Crystal, Space group, Functional, Spin polarisation of current [%]
Ca2Sr, P4/nmm, DFT (r2SCAN), -9
orthorhombic Ruddlesden–Popper Ni3La4O10, Cmce, r²SCAN+U, 100